Crystal & Space group & Functional & Result \\
\hline
C$_{13}$H$_{10}$Br$_2$FNO & P-1 & r²SCAN+rVV10 & volume of the unit cell 656.3 Å³; number of formula units Z 2 \\
ZrSrN$_2$ & R-3m & GGA-PBE & volume of the unit cell (hexagonal axes) 176.4 Å³; number of atoms in the cell 12 \\
BePt$_2$Ge & Fm-3m & GGA-PBE & volume of the unit cell (Z = 4) 223.1 Å³; volume per atom 13.94 Å³ \\
Pd$_3$BaSi$_2$ & Imma & r²SCAN & volume of the unit cell (24 atoms) 441.8 Å³ \\
WIn2AsO8 & Cmmm & r²SCAN & volume of the unit cell (Z = 2) 280.6 Å³; volume per atom 11.69 Å³ \\
PtFe$_3$ & P6$_3$/mmc & r²SCAN & volume of the unit cell 210.0 Å³; number of formula units Z 4 \\
Sc2S3 & P21/m & r²SCAN+rVV10 & volume of the unit cell (40 atoms) 842.0 Å³ \\
bromine(III) fluoride (BrF$_3$) & Cmc2$_1$ & PBE+D3(BJ) & volume of the unit cell (16 atoms) 271.5 Å³ \\